Computed values

Q: What does r2SCAN with HSE06 band edges give for Dy on In's site in InAl7N8 [Cm]?
A: The photoluminescence linewidth at 300 K for recombination of a conduction-band electron with the defect in charge state +1 is 0.53 eV.

Task: estimate the hybrid DFT (HSE06) result for HfTi5Ga6 [Immm].
Answer: calculated VBM–CBM gap 0.0 eV